First-principles data

## palladium/InGaAs₂(110) contact
r2SCAN results
interface energy: -1.35 J m⁻²

## monoclinic Am₂Br₅ (P2₁/m)
r²SCAN+rVV10 results
atomic volume: 31.4 Å³/atom

## tetragonal Hf₃Ni₁₂Ga (P4/mmm)
r2SCAN results
average Bader volume of Hf: 11.9 Å³
average Bader volume of Ni: 12.4 Å³
average Bader volume of Ga: 11.2 Å³

## monoclinic SrRhPb (C2/m)
r2SCAN results
ħω_p: 3.32 eV
√⟨v_F²⟩: 4.94 ×10⁵ m/s
λ × ρ_0: 23.5 ×10⁻¹⁶ Ω m²
minimum plasma frequency: 1.82 eV
maximum plasma frequency: 4.82 eV
ρλ product along the best axis: 11.9 ×10⁻¹⁶ Ω m²